Calculated properties

BEEF-vdW run on Ti6Se5O (P-62m) finished: unit cell volume (12 atoms) = 194.8 Å³, volume per atom = 16.24 Å³
r²SCAN run on cubic Cu22MgSr6 (Fm-3m) finished: cell volume = 2017 Å³, number of atoms in the cell = 116, volume per atom = 17.39 Å³
rev-vdW-DF2 run on monoclinic Ge2BiSb3Te8 (Cm) finished: cell volume = 882.3 Å³, number of atoms in the cell = 28
rev-vdW-DF2 run on GeBi3SbSe7 (P3m1) finished: unit-cell volume (Z = 1) = 330.1 Å³
PBEsol run on HfAlS (P4/nmm) finished: unit cell volume = 104.5 Å³, number of atoms in the cell = 6
r²SCAN run on monoclinic Y2Sr2Se5 (C2/m) finished: conventional cell volume = 551.7 Å³, number of atoms in the cell = 18
r²SCAN-L run on orthorhombic Sn3PbSe4 (Cmmm) finished: cell volume = 451.0 Å³, number of atoms in the cell = 16
r²SCAN run on orthorhombic Ac3CeN4 (Pmn2_1) finished: cell volume = 323.7 Å³, number of atoms in the cell = 16
PBEsol run on hexagonal Cr3Te2Se (P-6m2) finished: unit-cell volume (6 atoms) = 125.5 Å³
PBEsol run on monoclinic NaPSe3 (C2/m) finished: volume of the unit cell (Z = 4) = 498.7 Å³, volume per atom = 24.94 Å³
r²SCAN run on tetragonal IrRuO4 (I4_1md) finished: unit cell volume (Z = 4) = 252.0 Å³
HSE06 run on monoclinic Cu2Pd (C2/m) finished: unit cell volume (12 atoms) = 156.7 Å³
PBEsol run on W (Im-3m) finished: unit cell volume = 31.45 Å³, number of atoms in the cell = 2
PBEsol run on rhombohedral Au5Rb4 (R-3m) finished: unit cell volume (hexagonal axes) = 1708 Å³, number of atoms in the cell = 54
PBEsol run on face-centered cubic lithium finished: unit cell volume (4 atoms) = 80.05 Å³, volume per atom = 20.01 Å³
PET-OMat-S (machine-learned potential) run on orthorhombic Li5NBr2 (Immm) finished: cell volume = 279.8 Å³, number of formula units Z = 2
PET-OMat-S (machine-learned potential) run on cubic Ni6PtFe (Fm-3m) finished: unit cell volume = 371.7 Å³, number of formula units Z = 4
vdW-DF2 run on ilmenite nickel titanate (R-3) finished: cell volume (hexagonal axes) = 324.6 Å³, number of formula units Z = 6
r²SCAN+rVV10 run on UHfSnS6 (P-31c) finished: volume of the conventional unit cell = 437.8 Å³, number of formula units Z = 2
r²SCAN run on orthorhombic W2GeSi3 (Aem2) finished: conventional cell volume = 332.0 Å³, number of formula units Z = 4, volume per atom = 13.83 Å³
SevenNet-l3i5 (machine-learned potential) run on rhombohedral NdNaO2 (R-3m) finished: cell volume (hexagonal axes) = 189.4 Å³, number of atoms in the cell = 12, volume per atom = 15.78 Å³
PBEsol run on orthorhombic AlTa3C (Cmcm) finished: unit cell volume (Z = 4) = 291.9 Å³
r²SCAN run on YRu2P2 (I4/mmm) finished: unit cell volume (Z = 2) = 155.5 Å³, volume per atom = 15.55 Å³
PBE run on Pt2GeSi (P21/m) finished: cell volume = 129.9 Å³, number of formula units Z = 2